Calculated properties

At the EAM (force field) level, FeAuNi2 in R-3m shows a unit-cell volume (hexagonal axes) of 155.0 Å³, a number of atoms in the cell of 12 and a volume per atom of 12.92 Å³.
According to r2SCAN, Ta2MoN in P2_1/c has a unit cell volume (80 atoms) of 1116 Å³.
According to r2SCAN, Ni12Pd2Si7 in P-6 has a cell volume V (21 atoms) of 236.5 Å³.
At the r2SCAN level, Mn3Fe in Immm shows a volume of the unit cell (8 atoms) of 100.6 Å³.